Computed values

## YScIn (I4mm)
r2SCAN results
Neel temperature: 300 K
mean-field ordering temperature: 545 K
magnon bandwidth W: 662 meV

## MnBa₂TeSe₂ (Pnma)
r2SCAN results
Neel temperature: 21 K
mean-field ordering temperature: 136 K
TCW: -173 K
magnon bandwidth W: 15 meV

## MnHgKCl₅ (C2/c)
r2SCAN+U+rVV10 results
Neel temperature: 4.7 K
mean-field ordering temperature: 6.3 K
TCW: -6.3 K
magnon bandwidth W: 0.65 meV
maximum magnon velocity: 0.47 km/s
lowest magnon velocity: 0.25 km/s

## Fe₂(C₂O₄)(HPO₄)₂·2H₂O (P1̄)
r2SCAN+U+rVV10 results
Neel temperature: 8.5 K
mean-field ordering temperature: 48 K
TCW: -58 K

## MnLiCsTe₂ (I4̄m2)
r2SCAN results
Neel temperature: 116 K
mean-field ordering temperature: 277 K
TCW: -266 K
magnon bandwidth W: 31 meV
maximum magnon velocity: 14 km/s

## WMnSrBaO₆ (F4̄3m)
r2SCAN+U results
Neel temperature: 11 K
mean-field ordering temperature: 19 K
TCW: -63 K
magnon bandwidth W: 4.3 meV

## CaMnP2O7 (P-1)
r2SCAN+U results
Neel temperature: 6.3 K
mean-field ordering temperature: 9.4 K
TCW: -3.5 K
magnon bandwidth W: 1.3 meV
maximum magnon velocity: 0.44 km/s
lowest magnon velocity: 0.22 km/s

## MnMg₂N₂ (C2/m)
r2SCAN results
Neel temperature: 647 K
mean-field ordering temperature: 1000 K
TCW: -437 K
magnon bandwidth W: 180 meV
maximum magnon velocity: 60 km/s

## NiAc₂PbO₆ (C2/m)
r2SCAN+U results
Neel temperature: 35 K
mean-field ordering temperature: 60 K
TCW: -109 K
magnon bandwidth W: 24 meV
maximum magnon velocity: 15 km/s
lowest magnon velocity: 5.0 km/s

## AgSO4 (Pnma)
r2SCAN results
Neel temperature: 139 K
mean-field ordering temperature: 250 K
TCW: -234 K
magnon bandwidth W: 165 meV
maximum magnon velocity: 86 km/s
lowest magnon velocity: 29 km/s

## MgNiPtO4 (Imma)
r2SCAN+U results
Neel temperature: 14 K
mean-field ordering temperature: 27 K
TCW: -0.49 K
magnon bandwidth W: 16 meV
maximum magnon velocity: 2.3 km/s
lowest magnon velocity: 0.82 km/s

## Na₂MnS₂O₈ (C2/c)
r2SCAN+U results
Neel temperature: 8.2 K
mean-field ordering temperature: 12 K
TCW: -13 K
magnon bandwidth W: 1.3 meV
maximum magnon velocity: 0.89 km/s
lowest magnon velocity: 0.40 km/s